DFT results

With DFT (r2SCAN), we obtain for a (011) slab of Sc3Ir4Al (Pmmm) (terminated by a half-occupied layer of ScIr, with IrAl beneath and, on the other side, terminated by a half-occupied layer of ScIr, with ScIr and ScIr beneath) a γ_avg of 2.43 J/m2 and a directionally averaged mean tensile surface stress f of 3.1 N/m.

Calculations on a (001) slab of NdYbS3 (Cmcm) (S-terminated, with Yb beneath and, on the other side, NdS-terminated, with S beneath) with DFT (r2SCAN) yield a γ_avg of 0.84 J/m2 and a directionally averaged mean tensile surface stress f of -0.8 N/m.

Calculations on the (101) surface of LaNiPdSi2 (I-4m2) (ending in half a plane of La over Ni and, on the other side, ending in half a plane of La over Pd) with DFT (r2SCAN) yield a γ_avg of 1.49 J/m2 and a directionally averaged mean tensile surface stress f of 1.4 N/m.

Calculations on the (111) surface of Dy3SnC (Pm-3m) (ending in C over Dy3Sn and, on the other side, ending in Dy3Sn over C) with DFT (r2SCAN) yield a γ_avg of 1.64 J/m2 and a directionally averaged mean tensile surface stress f of 0.7 N/m.

With DFT (r2SCAN), we obtain for the (10-10) surface of BiScO3 (R3c) (ending in O over BiSc and, on the other side, ending in O over O and BiSc) a γ_avg of 0.98 J/m2 and a directionally averaged mean tensile surface stress f of 1.2 N/m.

Calculations on a (021) slab of B33 HfNi (Ni-terminated, with Ni beneath and, on the other side, Hf-terminated, with Hf beneath) with DFT (r2SCAN) yield a γ_avg of 2.48 J/m2 and a directionally averaged mean tensile surface stress f of 1.0 N/m.

With r2SCAN+rVV10, we obtain for a (012) slab of Ba12FeSi3S20 (Pm) (terminated by 2 Ba, with 2 S, Ba2S2, 4 S, 2 Ba, Si2S2 and SiS2 beneath and, on the other side, Ba-terminated, with Ba and S beneath) a γ_avg of 0.61 J/m2 and a directionally averaged mean tensile surface stress f of 0.4 N/m.

With DFT (r2SCAN), we obtain for a (11-20) slab of YbPdPb (P-62m) (terminated by 2 Pb, with 3 Pd beneath and, on the other side, Pb-terminated, with 2 Yb beneath) a γ_avg of 1.05 J/m2 and a directionally averaged mean tensile surface stress f of 0.8 N/m.

Calculations on a (110) slab of Nd2Pt2O7 (Fd-3m) (terminated by 2 O, with NdPt beneath and, on the other side, NdPtO3-terminated, with 2 O beneath) with DFT (r2SCAN) yield a γ_avg of 1.62 J/m2 and a directionally averaged mean tensile surface stress f of -1.5 N/m.

Calculations on the (11-1) surface of Cu2Al2TeS3 (C2) (ending in CuAlTeS over Cu and, on the other side, ending in Al over 2 S) with DFT (r2SCAN) yield a γ_avg of 0.52 J/m2 and a directionally averaged mean tensile surface stress f of 0.4 N/m.

Calculations on a (010) slab of Y5Rh2In4 (Pbam) (In-terminated, with Y beneath and, on the other side, Y-terminated, with In beneath) with DFT (r2SCAN) yield a γ_avg of 1.19 J/m2 and a directionally averaged mean tensile surface stress f of 0.8 N/m.

Calculations on a (001) slab of CaNb3O8 (Cm) (O-terminated, with 2 O beneath and, on the other side, terminated by 2 O, with CaNbO beneath) with DFT (r2SCAN) yield a γ_avg of 0.71 J/m2 and a directionally averaged mean tensile surface stress f of 3.1 N/m.